With rVV10, we obtain for DyIBr (space group P2_1/m, No. 11) a unit-cell volume of 218.4 Å³ and a number of formula units Z of 2.